Calculated properties

formula; space group; case; functional; remark; result; expt.
Na6MnO4; P6_3mc; at 300 K; r²SCAN+U; -; "phonon frequency at which cumulative κ_lat reaches 50% of the total 49 1/cm; phonon frequency at which cumulative κ_lat reaches 90% of the total 182 1/cm"; -
La3AlO; Pm-3m; sulfur dopant on an oxygen site, 1 in 8; DFT-HSE06; -; average DOS within approximately ±0.4 eV of the Fermi level 0.516 states/eV per atom; -
CaSiB; P-6m2; -; DFT-r2SCAN; -; "hyperbolic window width 0.09 eV; mean interband ε″ (800–2500 nm) 2.7"; -
ordered CaGe0.5Si0.5N2; I-4; hydrogen interstitial defect; DFT-HSE06; -; "(+1/-1) level relative to the valence band maximum 3.09 eV; (+1/-1) level's depth below the conduction band minimum 1.91 eV"; -
Sb2AgTe4; P3m1; -; DFT-r2SCAN; -; average DOS within approximately ±0.2 eV of the Fermi level 0.446 states/eV per atom; -
DyH3; P-3c1; electrons; DFT-HSE06; -; "thermoelectric power at room temperature and a carrier density of 1e+18 cm⁻³ -370 uV/K; thermoelectric power at room temperature and a carrier density of 1e+19 cm⁻³ -190 uV/K; thermoelectric power at room temperature and a carrier density of 1e+20 cm⁻³ -57 uV/K"; -
antifluorite Mg2Si; -; sulfur dopant on a silicon site, 1 in 16; DD-r²SCANH; -; "calculated maximum gap around the Fermi energy 0.351 eV; total spin magnetic moment of the cell 0.000 μ_B; largest atomic spin magnetic moment 0.000 μ_B"; undoped Mg2Si (antifluorite, Fm-3m): band gap = 0.77 eV (0 K)
T2-MgAl2C2; -; boron dopant on a carbon site; r²SCAN with HSE06 band edges; -; "ZPL of the conduction-band-to-defect transition (initial charge state 0) 1.84 eV; reorganization energy for electron capture by the q = 0 defect 0.39 eV; mean phonon energy E_ph for capture of an electron by the 0 charge state 65 meV; lower limit on the Huang–Rhys factor for electron capture by a center of charge 0 6.0; classical barrier for electron capture by multiphonon emission at a center of charge 0 1.37 eV; photoluminescence peak energy for radiative recombination of a conduction-band electron with the defect in charge state 0 1.45 eV"; -
RbPaAs2O6; R-3; -; DFT-r2SCAN; -; "average volume of rubidium atoms by Bader partitioning 26.1 Å^3; average volume of protactinium atoms by Bader partitioning 16.1 Å^3; average volume of arsenic atoms by Bader partitioning 18.0 Å^3; average volume of oxygen atoms by Bader partitioning 17.0 Å^3"; -
SrCaTe2; P4/mmm; -; PET-OMat-S (machine-learned potential); -; "lattice thermal conductivity at room temperature, averaged over x, y and z 5.481 W/m·K; κ_L perpendicular to c at room temperature 5.566 W/m·K; c-axis phonon thermal conductivity κ_ph at room temperature 5.311 W/m·K; direction-averaged lattice contribution to the thermal conductivity at room temperature with every element isotopically pure 5.572 W/m·K"; -
MoFe4Al3; P4/mmm; neutral iron vacancy, Fe-rich; DFT-r2SCAN; -; "unrelaxed formation energy E_f 1.15 eV; change in total magnetic moment 3.5 μ_B"; -
Au4In2Bi3; C2/m; -; r²SCAN+rVV10; -; "average volume of gold atoms by Bader partitioning 24.1 Å^3; average volume of indium atoms by Bader partitioning 19.8 Å^3; average volume of bismuth atoms by Bader partitioning 28.3 Å^3"; -
Mn6OF11; C2; at 300 K; r²SCAN+U; -; "lattice thermal conductivity κ_L 3.3 W/m·K; isotopically pure lattice thermal conductivity 3.3 W/m·K; lattice thermal conductivity at a crystallite size of 100 nm 2.9 W/m·K; lattice thermal diffusivity (D_lat) 1.2 mm²/s; C_V 2.85 MJ/(m³ K); specific-heat-weighted anharmonic phonon linewidth in percent of frequency 4.6"; -
Ag5Se2Cl; C2/m; +0.8% biaxial strain in the (001) plane; DFT-r2SCAN; -; V/N 22 Å³/atom; -
tetragonal Zr2Ni(110)/zircon-type NbBO4(110) interface; -; -; r²SCAN+rVV10; -; "shortest distance across the interface 2.10 Å; interface dipole Δ -2.96 eV"; -
cobaltite (CoAsS); -; -; r²SCAN+rVV10; -; "modulus of rigidity (G) 123 GPa; Young's modulus E 290 GPa"; -
GaSb0.756P0.244; F-43m; random alloy; DFT-HSE06; -; "band gap from the valence band maximum to the conduction band edge at L 1.18 eV; E_c(k ≈ (0.35, 0.35, 0.35)) − E_VBM 1.33 eV; E_c(k ≈ (0.85, 0, 0)) − E_VBM 1.43 eV"; -
Ba3SnP3; P21/c; -; r²SCAN+rVV10; -; "crystallographic density D_x 4.70 g cm⁻³; decomposition energy (negative if stable) -12 meV per atom; cohesive energy 4.09 eV atom⁻¹"; -
KBaSc2O6; P4/mmm; -; DFT-PBEsol; -; K_0 113 GPa; -
LiCo(PO4)(OH); P-1; -; DFT-r2SCAN; -; V/N 9 Å³/atom; -
Sn(100) on NbN(001) (rock salt structure); -; -; r²SCAN+rVV10; -; "work of separation (WoS) 1.14 J m⁻²; work of adhesion (capped at twice the metal surface energy) 1.14 J m⁻²; θ_c 23 deg; interfacial separation 2.69 Å"; -
Ba4Ag2O; P2_1/m; -; DFT-r2SCAN; -; "first-neighbor distance r(Ba–O) 2.48 Å; first-neighbor distance r(Ba–Ag) 3.40 Å"; -
2H beta-GaSe; -; iron dopant on a selenium site, 1 in 16; r²SCAN+rVV10; doubtful: the moment doesn't fit the electron count, so bands are partly filled on this k-mesh; "total spin magnetic moment of the cell 3.128 μ_B; largest atomic spin magnetic moment 3.141 μ_B"; -
LaAuAs; P3m1; -; DFT-r2SCAN; -; "first-neighbor distance r(Au–As) 2.59 Å; first-neighbor distance r(La–Au) 3.17 Å"; -